Simulation summary

Crystal, Symmetry, Functional, Result
BaPdSi₃, I4mm, r2SCAN meta-GGA, mean phonon frequency (Ba) 108 cm-1; mean phonon frequency (Pd) 131 cm-1; mean phonon frequency (Si) 228 cm-1
KCaVO₄, Cmcm, r2SCAN meta-GGA, mean phonon frequency (K) 156 cm-1; mean phonon frequency (Ca) 196 cm-1; mean phonon frequency (V) 423 cm-1; mean phonon frequency (O) 410 cm-1
YBi(PO₄)₂, I4̄m2, r2SCAN meta-GGA, mean phonon frequency (Y) 185 cm-1; mean phonon frequency (Bi) 110 cm-1; mean phonon frequency (P) 637 cm-1; mean phonon frequency (O) 493 cm-1
CuGaSiSe4, I-4, r2SCAN meta-GGA, mean phonon frequency (Cu) 118 cm-1; mean phonon frequency (Ga) 174 cm-1; mean phonon frequency (Si) 359 cm-1; mean phonon frequency (Se) 155 cm-1
Ca5SeS4, C2/m, r2SCAN meta-GGA, mean phonon frequency (Ca) 184 cm-1; mean phonon frequency (Se) 137 cm-1; mean phonon frequency (S) 212 cm-1
CaSnRuO₆, P3̄1c, r2SCAN meta-GGA, mean phonon frequency 348 cm-1; Debye temperature of the mean phonon frequency 668 K; widest phonon gap 27 cm-1; zero point energy 64.7 meV/atom; isochoric specific heat at 298 K 0.487 J/(g K)
SrN2, I4/mmm, r2SCAN meta-GGA, mean phonon frequency (Sr) 129 cm-1; mean phonon frequency (N) 459 cm-1